Simulation summary

K3MgBr5 (I4/mcm)
functional: r2SCAN with spin–orbit coupling
VB spin splitting: 0.00 meV
linear-in-k valence-band spin-splitting parameter: 0.00 eV Å
spin-orbit-induced spin splitting in the conduction band: 0.00 meV
k-linear conduction-band spin-splitting coefficient: 0.00 eV Å

C6H12Cl6N8O2P6 (P-1)
functional: r2SCAN with spin–orbit coupling
VB spin splitting: 0.00 meV
linear-in-k valence-band spin-splitting parameter: 0.00 eV Å
spin-orbit-induced spin splitting in the conduction band: 0.00 meV
k-linear conduction-band spin-splitting coefficient: 0.00 eV Å

Cs2PbO3 (Cmcm)
functional: r2SCAN with spin–orbit coupling
VB spin splitting: 0.00 meV
linear-in-k valence-band spin-splitting parameter: 0.00 eV Å
spin-orbit-induced spin splitting in the conduction band: 0.00 meV
k-linear conduction-band spin-splitting coefficient: 0.00 eV Å

La2ZnTiO6 (R-3)
functional: r2SCAN with spin–orbit coupling
VB spin splitting: 0.00 meV
linear-in-k valence-band spin-splitting parameter: 0.00 eV Å
spin-orbit-induced spin splitting in the conduction band: 0.00 meV
k-linear conduction-band spin-splitting coefficient: 0.00 eV Å

AlTiVO6 (P4_2nm)
functional: r2SCAN with spin–orbit coupling
VB spin splitting: 0.00 meV
spin-orbit-induced spin splitting in the conduction band: 3 meV

RbC2AsO6 (C2/c)
functional: r2SCAN with spin–orbit coupling
VB spin splitting: 0.00 meV
linear-in-k valence-band spin-splitting parameter: 0.00 eV Å
spin-orbit-induced spin splitting in the conduction band: 0.00 meV
k-linear conduction-band spin-splitting coefficient: 0.00 eV Å

K3TlF4 (Amm2)
functional: r2SCAN with spin–orbit coupling
VB spin splitting: 0.00 meV
linear-in-k valence-band spin-splitting parameter: 0.13 eV Å
spin-orbit-induced spin splitting in the conduction band: 54 meV
k-linear conduction-band spin-splitting coefficient: 0.41 eV Å

KAgAu2F8 (I-4)
functional: r2SCAN with spin–orbit coupling
VB spin splitting: 7 meV
spin-orbit-induced spin splitting in the conduction band: 7 meV

Ag3SnP7 (P21/m)
functional: r2SCAN with spin–orbit coupling
VB spin splitting: 0.00 meV
linear-in-k valence-band spin-splitting parameter: 0.00 eV Å
spin-orbit-induced spin splitting in the conduction band: 0.00 meV
k-linear conduction-band spin-splitting coefficient: 0.00 eV Å

Cs2PbZn2Se4 (C2/m)
functional: r2SCAN with spin–orbit coupling
VB spin splitting: 0.00 meV
linear-in-k valence-band spin-splitting parameter: 0.00 eV Å
spin-orbit-induced spin splitting in the conduction band: 0.00 meV
k-linear conduction-band spin-splitting coefficient: 0.00 eV Å

Ta2Ir2SnGe (Pm)
functional: r2SCAN with spin–orbit coupling
VB spin splitting: 29 meV
linear-in-k valence-band spin-splitting parameter: 0.30 eV Å
spin-orbit-induced spin splitting in the conduction band: 0.00 meV

RbNiPS4 (I4/mcm)
functional: r2SCAN with spin–orbit coupling
VB spin splitting: 0.00 meV
linear-in-k valence-band spin-splitting parameter: 0.00 eV Å
spin-orbit-induced spin splitting in the conduction band: 0.00 meV
k-linear conduction-band spin-splitting coefficient: 0.00 eV Å

K4OI2 (I4/mmm)
functional: r2SCAN with spin–orbit coupling
VB spin splitting: 0.00 meV
linear-in-k valence-band spin-splitting parameter: 0.00 eV Å
spin-orbit-induced spin splitting in the conduction band: 0.00 meV
k-linear conduction-band spin-splitting coefficient: 0.00 eV Å

FrKHfO3 (Cmcm)
functional: r2SCAN with spin–orbit coupling
VB spin splitting: 0.00 meV
linear-in-k valence-band spin-splitting parameter: 0.00 eV Å
spin-orbit-induced spin splitting in the conduction band: 0.00 meV
k-linear conduction-band spin-splitting coefficient: 0.00 eV Å

LuGaSe2 (R-3m)
functional: r2SCAN with spin–orbit coupling
VB spin splitting: 0.00 meV
linear-in-k valence-band spin-splitting parameter: 0.00 eV Å
spin-orbit-induced spin splitting in the conduction band: 0.00 meV
k-linear conduction-band spin-splitting coefficient: 0.00 eV Å

NbPCl10 (P-1)
functional: r2SCAN with spin–orbit coupling
VB spin splitting: 0.00 meV
linear-in-k valence-band spin-splitting parameter: 0.00 eV Å
spin-orbit-induced spin splitting in the conduction band: 0.00 meV
k-linear conduction-band spin-splitting coefficient: 0.00 eV Å

Ca2VO3(AsO4) (Cm)
functional: r2SCAN with spin–orbit coupling
VB spin splitting: 0.00 meV
spin-orbit-induced spin splitting in the conduction band: 0.00 meV

KTl2In3Br6 (C2/m)
functional: r2SCAN with spin–orbit coupling
VB spin splitting: 0.00 meV
linear-in-k valence-band spin-splitting parameter: 0.00 eV Å
spin-orbit-induced spin splitting in the conduction band: 0.00 meV
k-linear conduction-band spin-splitting coefficient: 0.00 eV Å

RbK2GaAs2 (Ibam)
functional: r2SCAN with spin–orbit coupling
VB spin splitting: 0.00 meV
linear-in-k valence-band spin-splitting parameter: 0.00 eV Å
spin-orbit-induced spin splitting in the conduction band: 0.00 meV
k-linear conduction-band spin-splitting coefficient: 0.00 eV Å

GaPO4·H2O (C2/c)
functional: r2SCAN with spin–orbit coupling
VB spin splitting: 0.00 meV
linear-in-k valence-band spin-splitting parameter: 0.00 eV Å
spin-orbit-induced spin splitting in the conduction band: 0.00 meV
k-linear conduction-band spin-splitting coefficient: 0.00 eV Å

NaAuF5 (P-1)
functional: r2SCAN with spin–orbit coupling
VB spin splitting: 0.00 meV
linear-in-k valence-band spin-splitting parameter: 0.00 eV Å
spin-orbit-induced spin splitting in the conduction band: 0.00 meV
k-linear conduction-band spin-splitting coefficient: 0.00 eV Å

W3Se2S4 (P3m1)
functional: r2SCAN with spin–orbit coupling
VB spin splitting: 430 meV
spin-orbit-induced spin splitting in the conduction band: 9 meV

MgPSe2S (C2/m)
functional: r2SCAN with spin–orbit coupling
VB spin splitting: 0.00 meV
linear-in-k valence-band spin-splitting parameter: 0.00 eV Å
spin-orbit-induced spin splitting in the conduction band: 0.00 meV
k-linear conduction-band spin-splitting coefficient: 0.00 eV Å

C14H12N4O5 (P-1)
functional: r2SCAN with spin–orbit coupling
VB spin splitting: 0.00 meV
linear-in-k valence-band spin-splitting parameter: 0.00 eV Å
spin-orbit-induced spin splitting in the conduction band: 0.00 meV
k-linear conduction-band spin-splitting coefficient: 0.00 eV Å

CdTiTeO6 (P-31c)
functional: r2SCAN with spin–orbit coupling
VB spin splitting: 0.00 meV
linear-in-k valence-band spin-splitting parameter: 0.00 eV Å
spin-orbit-induced spin splitting in the conduction band: 0.00 meV
k-linear conduction-band spin-splitting coefficient: 0.00 eV Å

Nb2SiTe4 (P-1)
functional: r2SCAN with spin–orbit coupling
VB spin splitting: 0.00 meV
linear-in-k valence-band spin-splitting parameter: 0.00 eV Å
spin-orbit-induced spin splitting in the conduction band: 0.00 meV
k-linear conduction-band spin-splitting coefficient: 0.00 eV Å

TlYZnSe3 (Cmcm)
functional: r2SCAN with spin–orbit coupling
VB spin splitting: 0.00 meV
linear-in-k valence-band spin-splitting parameter: 0.00 eV Å
spin-orbit-induced spin splitting in the conduction band: 0.00 meV
k-linear conduction-band spin-splitting coefficient: 0.00 eV Å

Tl5Nb2S4Br9 (Immm)
functional: r2SCAN with spin–orbit coupling
VB spin splitting: 0.00 meV
linear-in-k valence-band spin-splitting parameter: 0.00 eV Å
spin-orbit-induced spin splitting in the conduction band: 0.00 meV
k-linear conduction-band spin-splitting coefficient: 0.00 eV Å

PbY2O4 (Fd-3m)
functional: r2SCAN with spin–orbit coupling
VB spin splitting: 0.00 meV
linear-in-k valence-band spin-splitting parameter: 0.00 eV Å
spin-orbit-induced spin splitting in the conduction band: 0.00 meV
k-linear conduction-band spin-splitting coefficient: 0.00 eV Å

RbAgB2Cl8 (R-3)
functional: r2SCAN with spin–orbit coupling
VB spin splitting: 0.00 meV
linear-in-k valence-band spin-splitting parameter: 0.00 eV Å
spin-orbit-induced spin splitting in the conduction band: 0.00 meV
k-linear conduction-band spin-splitting coefficient: 0.00 eV Å

NaCd2ScF8 (Cmmm)
functional: r2SCAN with spin–orbit coupling
VB spin splitting: 0.00 meV
linear-in-k valence-band spin-splitting parameter: 0.00 eV Å
spin-orbit-induced spin splitting in the conduction band: 0.00 meV
k-linear conduction-band spin-splitting coefficient: 0.00 eV Å

K(IF5)2(HF2) (I4/mcm)
functional: r2SCAN with spin–orbit coupling
VB spin splitting: 0.00 meV
linear-in-k valence-band spin-splitting parameter: 0.00 eV Å
spin-orbit-induced spin splitting in the conduction band: 0.00 meV
k-linear conduction-band spin-splitting coefficient: 0.00 eV Å